compound & space group & method & result \\
\hline
Cu₁₁Ga₃ & Amm2, No. 38 & r²SCAN & cell volume V (28 atoms) 336.6 Å³; volume per atom 12.02 Å³ \\
Rb2Mg3SiAs4 & C222 & PET-OMat-S (machine-learned potential) & cell volume V 558.2 Å³; number of atoms in the cell 20; volume per atom 27.91 Å³ \\
rock-salt ZrN & Fm-3m & r²SCAN & unit cell volume (8 atoms) 96.46 Å³ \\
ordered Ba₀.₅Sr₀.₅Mg₂ & F4̄3m, No. 216 & GGA-PBEsol & volume of the conventional unit cell 757.0 Å³; number of atoms in the cell 24; volume per atom 31.54 Å³ \\